compound & symmetry & case & functional & remark & result \\
\hline
CdS(110) [F$\bar{4}$3m]/Ba$_2$In$_2$O$_5$(100) [Ima2] stack & - & - & r2SCAN+rVV10 with HSE06 band edges & - & ΔE$_v$ (CdS relative to Ba$_2$In$_2$O$_5$) -0.29 eV; ΔE$_c$ (CdS relative to Ba$_2$In$_2$O$_5$) -0.36 eV \\
hexagonal SrRh$_6$SiAs$_3$ & P$\bar{6}$m2 & - & DFT (r2SCAN) & - & bulk resistivity times mean free path along the axis where the product is largest 19.5 ×10⁻¹⁶ Ω m² \\
cubic Ba$_2$AuBi & Fm$\bar{3}$m & fixed Ba$_2$AuSb cell & DFT (LDA) & - & calculated minimum direct energy gap 0.629 eV \\
rhombohedral Sn$_2$(SO$_4$)$_3$ & R$\bar{3}$ & - & r2SCAN shifted to the HSE06 gap & - & optical absorption edge at 1 μm⁻¹ (direct transitions only) 4.65 eV; calculated energy difference ΔE (absorption onset minus band gap) 0.00 eV; optical absorption edge at 10 μm⁻¹ (direct transitions only) 6.07 eV; α at 589 nm (direct transitions only) 0.00 per μm; η$_{max}$ of an ideal 0.5 μm thick solar cell (direct transitions only) 0.0 % \\
hexagonal Tl$_3$OAt & P6$_3$/mmc & - & r2SCAN+rVV10 & - & heat of formation -0.65 eV per atom \\
rhombohedral GaZr$_4$S$_8$ & R$\bar{3}$m & - & r2SCAN+rVV10 & - & compression modulus 26 GPa \\
MgAgInTe3 & Cm & - & optPBE-vdW & - & frequency of the lowest Γ-point optical mode (negative values denote imaginary frequencies) 27.14 cm⁻¹ \\
orthorhombic Na$_2$Ga$_2$GeSe$_6$ & Fdd2 & - & r2SCAN+rVV10 & - & C44 2.9 GPa; C55 14.8 GPa; C66 11.0 GPa \\
triclinic K$_2$InTiI$_6$ & P1 & - & hybrid DFT (HSE06) & - & calculated E$_g$ 1.75 eV \\
Fe$_4$N(110) [Pm$\bar{3}$m] on BaMg$_2$P$_2$(0001) [P$\bar{3}$m1] & - & - & r2SCAN+rVV10 with HSE06 band edges & this method failed a lab check: a barrier's change between two metals on one substrate & n-type Schottky barrier 0.32 eV; p-type Schottky barrier 1.43 eV \\
tetragonal Cs$_3$Mg$_2$H$_7$ & I4/mmm & - & hybrid DFT (HSE06) & - & calculated E$_g$ 3.84 eV \\
rhombohedral Na$_8$Si$_7$O$_{18}$ & R$\bar{3}$m & - & DFT (r2SCAN) & - & CBM effective mass 0.47 m0 \\
garnet YAG & - & $\mathrm{V_{O}}$-mediated $\mathrm{N_{O}}$ diffusion, -1 charge state & CCSD(T) embedded in RPA+ & At the highest saddle the closed shell isn't the lowest electronic state; The program warned of gap_may_close; A doubles amplitude reaches 0.17, so one determinant may be a poor start; this method missed its lab check & ΔE$_m$ ([1 $\bar{1}$ $\bar{1}$] direction) 3.50 eV \\
MgAg3Zn2 & Cmmm & - & DFT (r2SCAN) & - & C11 151 GPa; C12 34.6 GPa; C13 82.4 GPa; C22 156 GPa; C23 90.7 GPa; C33 105 GPa \\
orthorhombic CdZn$_4$Be$_3$Se$_8$ & Cmm2 & - & DFT (r2SCAN) & - & density 5.05 g/cm³; energy relative to the most stable decomposition products 35 meV per atom; cohesive energy E$_c$ 3.25 eV per atom \\
orthorhombic BaSr$_2$FeO$_5$(001) surface & Immm & outermost layer Sr, subsurface O & DFT (r2SCAN) & - & work function φ 1.06 eV \\